Calculated properties

compound & symmetry & theory & remark & total magnetic moment [μB per formula unit] \\
\hline
HoCu11Si & #12 & r2SCAN & 4f moments left out & 0.00 \\
orthorhombic CrN$_3$Zn$_2$ & Cmc2$_1$ & r2SCAN & - & 1.00 \\
rhombohedral Cs$_6$F$_8$Pb & R-3 & PBE0 & - & 0.00 \\
Pb2(CN2)S & P21/m & r2SCAN & - & 0.00 \\
tetragonal GeO$_6$Re$_2$ & P4$_2$/mnm & r2SCAN & - & 0.00 \\
PtSi2 & Pnnm & r2SCAN & - & 0.00 \\
tetragonal Co$_3$InTi$_2$ & P4/mmm & r2SCAN & - & 1.08 \\
cubic FeGeW & F-43m & rev-vdW-DF2 & - & 0.00 \\
CoPd & P4/nmm & LDA & - & 2.02 \\
cubic MgO$_{12}$Sr$_4$Ti$_3$ & Im-3m & r2SCAN & - & 2.0 \\
Sm3SbO3 & #12 & r2SCAN+rVV10 & 4f moments left out & 0.00 \\
HfPdGa & P-62m & r2SCAN & - & 0.00 \\
tetragonal AlGa$_7$Mg$_4$N$_{16}$Sn$_4$ & I-4 & r2SCANh & - & 0.00 \\
orthorhombic Cr$_2$Fe$_2$Ni & Fmm2 & PBE & another spin order may be lower & 4.52 \\
tetragonal AgMnTe$_4$Tl$_2$ & I-42m & LDA & another spin order may be lower & 3.87 \\
TiWN3 & Pnma & r2SCAN & - & 0.00 \\